DFT results

r2SCAN predicts that La3Ir2Pd2Si4 (Immm) has a ħω_p of 2.79 eV, a root mean square (RMS) electron velocity on the Fermi surface of 3.05 ×10⁵ m/s, a product of resistivity and mean free path of 22.1 ×10⁻¹⁶ Ω m², a min. plasma freq. of 2.50 eV, a highest plasma frequency ωp in any direction of 3.25 eV and a resistivity–mean free path product along the best axis of 15.4 ×10⁻¹⁶ Ω m².